Simulation summary

Crystal  Space group  Method  Result  experiment
Sr2Sb2O2Te3  C2/m, No. 12  r²SCAN and r²SCAN+rVV10  ε∞ 14.6; phonon contribution to the static permittivity 64.4; n 3.82; linear birefringence 2.281; reflectivity below the band gap 0.343; electronic dipole polarizability 47.4 Å³ per formula unit  -
orthorhombic SnMgN2  -  HSE  ε∞ 5.18; n 2.28; linear birefringence 0.066; reflectivity below the band gap 0.152; electronic dipole polarizability 7.74 Å³ per formula unit  -
Bi2SrTe4  R-3m, No. 166  r²SCAN and r²SCAN+rVV10  ε∞ 13.7; phonon contribution to the static permittivity 22.3; n 3.70; linear birefringence 0.694; reflectivity below the band gap 0.330; electronic dipole polarizability 48.3 Å³ per formula unit  -
Al2PO7H3  C2/m, No. 12  HSE  ε∞ 2.43; n 1.56; linear birefringence 0.023; reflectivity below the band gap 0.048; electronic dipole polarizability 9.54 Å³ per formula unit  refractive index 1.576 (augelite, at 589 nm, single listed value), size of the birefringence 0.014 (augelite, single crystal, at 589 nm)